- 1T-HfSe2 in P-3m1: PBE+D3(BJ) cell volume (3 atoms) 72.60 Å³
- BaInFeF6 in P3m1, No. 156: SevenNet-0 (machine-learned potential) conventional cell volume (9 atoms) 142.4 Å³, volume per atom 15.82 Å³
- magnesium fluoride (MgF2) in Cmcm, No. 63: DFT-r2SCAN cell volume 306.5 Å³, number of formula units Z 8, volume per atom 12.77 Å³
- ordered MoS1.5Te0.5 in P3m1, No. 156: PBE+D3(BJ) volume of the conventional unit cell (6 atoms) 112.6 Å³